DFT results

Crystal  System  Method  Density of states within about 0.2 eV of the Fermi level [states/eV per atom]  Mean Fermi velocity [10⁵ m/s]
tetragonal diplatinum silicide  (001)-plane biaxial strain: +3%, cell clamped out of plane  PW91  0.355  7.805